Simulation summary

r²SCAN gives the LiRuF6(0001) surface (R-3) (outermost layer half a plane of Li, subsurface 3 F) a Ru magnetic moment (topmost sites, within atomic spheres) of 1.55 Bohr magnetons.
r²SCAN predicts that the Fe3Pd2Pt(010) surface (Cmmm) (outermost layer FePd, subsurface FePt) has a Pd magnetic moment (topmost sites, within atomic spheres) of 0.31 Bohr magnetons, a Fe magnetic moment (topmost sites, within atomic spheres) of 3.36 Bohr magnetons and a Pt magnetic moment (topmost sites, within atomic spheres) of 0.43 Bohr magnetons.
r2SCAN+rVV10 predicts that the TlCrTe2(10-10) surface (P-3m1) (outermost layer Te, subsurface TlCr) has a Cr magnetic moment (topmost sites, within atomic spheres) of 3.30 Bohr magnetons.
r2SCAN+U predicts that the Ga2AlVO6(110) surface (C2/c) (outermost layer O, subsurface V) has a V magnetic moment (topmost sites, within atomic spheres) of 1.37 Bohr magnetons.
r²SCAN predicts that the Ca2Fe2Si2C(001) surface (C2/m) (outermost layer Ca, subsurface Si) has a Fe magnetic moment (topmost sites, within atomic spheres) of 0.94 Bohr magnetons.
r2SCAN+rVV10 predicts that the RbGdSe2(10-11) surface (R-3m) (outermost layer half a plane of Rb, subsurface Se) has a Gd magnetic moment (topmost sites, within atomic spheres) of 6.98 Bohr magnetons.
r²SCAN predicts that the V2MoFe(110) surface (Fm-3m) (outermost layer V2MoFe, subsurface V2MoFe) has a V magnetic moment (topmost sites, within atomic spheres) of 1.61 Bohr magnetons, a Mo magnetic moment (topmost sites, within atomic spheres) of 0.80 Bohr magnetons and a Fe magnetic moment (topmost sites, within atomic spheres) of 2.78 Bohr magnetons.
r²SCAN predicts that the GdCd2(0001) surface (P6/mmm) (outermost layer half a plane of Gd, subsurface 2 Cd) has a Gd magnetic moment (topmost sites, within atomic spheres) of 7.44 Bohr magnetons.
r2SCAN+rVV10 gives the (201) surface of VMoO5 (P4/n) (ending in O over O (out of VO2), VO (out of VO2) and O) a V magnetic moment (topmost sites, within atomic spheres) of 0.61 Bohr magnetons.
r2SCAN+U predicts that the (10-11) surface of paraelectric hexagonal YMnO3 (P63/mmc) (ending in half a plane of Y over 2 O) has a Mn magnetic moment (topmost sites, within atomic spheres) of 3.11 Bohr magnetons.
r²SCAN gives the (110) surface of PuIn3 (Pm-3m) (ending in half a plane of In over PuIn) a Pu magnetic moment (topmost sites, within atomic spheres) of 5.35 Bohr magnetons.
r2SCAN+U gives the (010) surface of BaMnFeF7 (P21/c) (ending in F over F) a Fe magnetic moment (topmost sites, within atomic spheres) of 3.98 Bohr magnetons and a Mn magnetic moment (topmost sites, within atomic spheres) of 4.10 Bohr magnetons.
r2SCAN+U gives the (12-1) surface of Ca2MnVO6 (P21/m) (ending in half a plane of O over half a plane of O and O) a Mn magnetic moment (topmost sites, within atomic spheres) of 3.05 Bohr magnetons.
r2SCAN+U predicts that the Sr3NiInO6(001) surface (C2/c) (outermost layer half a plane of Ni, subsurface O) has a Ni magnetic moment (topmost sites, within atomic spheres) of 1.51 Bohr magnetons.
r2SCAN+U gives the InWO4(010) surface (Cmmm) (outermost layer O, subsurface InWO2) a W magnetic moment (topmost sites, within atomic spheres) of 0.47 Bohr magnetons.
r2SCAN+U gives the (10-1) surface of Sr2CoWO6 (P21/c) (ending in O over O and O) a Co magnetic moment (topmost sites, within atomic spheres) of 2.46 Bohr magnetons.